Computed values

TaCr5 (space group Cmmm); PBEsol+DMFT; γ: 10.044 mJ/(mol K²)
SnGeO3 (space group C2/c, monoclinic); r²SCAN; S_vib(50 K): 11.0 J/(mol K); S_vib(100 K): 36.0 J/(mol K); S_vib(200 K): 82.5 J/(mol K); S_vib(298 K): 118.5 J/(mol K); S_vib(600 K): 193.5 J/(mol K); S_vib(1000 K): 254.5 J/(mol K)
Tl3USe3 (space group P21/m, monoclinic); r2SCAN+rVV10; energy above the convex hull: 41 meV per atom; cohesive energy per atom: 3.88 eV per atom; electronic density of states at the Fermi level N(EF): 0.24 per eV per atom; γ_band: 3.92 mJ/(mol K²); density: 8.07 g/cc; formation energy with SOC: -0.797 eV per atom
SrIn7 (space group Fm-3m); r²SCAN; energy above the convex hull: 87 meV per atom; cohesive energy per atom: 2.50 eV per atom; electronic density of states at the Fermi level N(EF): 0.53 per eV per atom; γ_band: 9.92 mJ/(mol K²); density: 6.75 g/cc
ruthenium(III) iodide (RuI3) (space group P-31m, trigonal); PBEsol+DMFT; γ: 27.504 mJ/(mol K²)
Ca2PdPt4Ge3 (space group P-4m2, tetragonal); r²SCAN; energy above the convex hull: 50 meV per atom; cohesive energy per atom: 5.05 eV per atom; electronic density of states at the Fermi level N(EF): 0.43 per eV per atom; γ_band: 10.0 mJ/(mol K²); density: 10.64 g/cc; formation energy with SOC: -0.766 eV per atom
Sr3Ag5In6 (space group Pmmn, orthorhombic); r²SCAN; energy above the convex hull: 31 meV per atom; cohesive energy per atom: 2.81 eV per atom; electronic density of states at the Fermi level N(EF): 0.39 per eV per atom; γ_band: 13.0 mJ/(mol K²); density: 7.13 g/cc
BaMo3As3 (space group P63/m, hexagonal); r²SCAN; energy above the convex hull: 31 meV per atom; cohesive energy per atom: 4.50 eV per atom; electronic density of states at the Fermi level N(EF): 0.61 per eV per atom; γ_band: 10.01 mJ/(mol K²); density: 6.70 g/cc
iridarsenite (iridium diarsenide) (IrAs2); GGA-PBEsol; lowest zone-center optical phonon frequency (negative if imaginary): 100.9 1/cm; coefficient of linear expansion at 300 K averaged over the three principal axes: 5.832 10⁻⁶/K; average Grüneisen parameter at 300 K: 1.360; heat capacity Cp at 300 K: 69.36 J/(mol K); standard entropy at 298.15 K: 85.17 J/(mol K)
ScCo6Ga5 (space group Cmmm, orthorhombic); r²SCAN; energy above the convex hull: 39 meV per atom; cohesive energy per atom: 4.13 eV per atom; electronic density of states at the Fermi level N(EF): 0.30 per eV per atom; γ_band: 8.4 mJ/(mol K²); density: 8.49 g/cc
guanajuatite (bismuth selenide) (Bi2Se3); r2SCAN+rVV10; S_vib(50 K): 46.0 J/(mol K); S_vib(100 K): 104.5 J/(mol K); S_vib(200 K): 181.5 J/(mol K); S_vib(298 K): 229.5 J/(mol K); S_vib(600 K): 315.5 J/(mol K); S_vib(1000 K): 379.0 J/(mol K); vs lab value: Bi2Se3 (R-3m): standard entropy 239.7 J/(mol K) (298 K)
Cs4CdNi3F12 (space group R-3m); r2SCAN+U; S_vib(50 K): 74 J/(mol K); S_vib(100 K): 212 J/(mol K); S_vib(200 K): 448 J/(mol K); S_vib(298 K): 620 J/(mol K); S_vib(600 K): 948 J/(mol K); S_vib(1000 K): 1198 J/(mol K)